Simulation summary

Compound	Symmetry	Method	Transverse acoustic velocity vT in polycrystalline form [km s⁻¹]	θD from the mean sound velocity [K]
orthorhombic ordered Cd0.25Zn0.75Te0.5S0.5	#38	PET-MAD-S 1.6 (machine-learned potential)	2.138	242.5